Computed values

Q: What does PBEsol+DMFT give for NbW5 (P-3m1)?
A: The electronic specific-heat coefficient γ is 5.520 mJ/(mol K²).

Task: estimate the r²SCAN result for YAu (Cmcm).
Answer: S_vib(50 K) 15.2 J/(mol K), S_vib(100 K) 39.2 J/(mol K), S_vib(200 K) 70.2 J/(mol K), S_vib(298 K) 89.4 J/(mol K), S_vib(600 K) 124.0 J/(mol K) and S_vib(1000 K) 149.4 J/(mol K)